Calculated properties

monoclinic ZrPtSi3 (space group P2/m) was studied in r2SCAN, where its C11 equals 239 GPa, its C12 equals 98.3 GPa, its C13 equals 128 GPa, its C22 equals 207 GPa, its C23 equals 117 GPa and its C33 equals 297 GPa.